First-principles data

1. double perovskite Cl6Cs2InNa: PET-OMAD-S+D3(BJ) (machine-learned potential) unit cell volume 1102 Å³, number of atoms in the cell 40